## L10 CoPt (P4/mmm)
PBEsol+DMFT results
largest long-lived d-shell local moment in the paramagnetic state: 1.404 Bohr magnetons
instantaneous d-shell moment (maximum over sites): 1.849 Bohr magnetons
ratio of the quasiparticle effective mass to the band mass: 3.265

## β-MoGe2 (I4/mmm)
PBEsol+DMFT results
largest long-lived d-shell local moment in the paramagnetic state: 0.037 Bohr magnetons
instantaneous d-shell moment (maximum over sites): 1.712 Bohr magnetons
ratio of the quasiparticle effective mass to the band mass: 1.069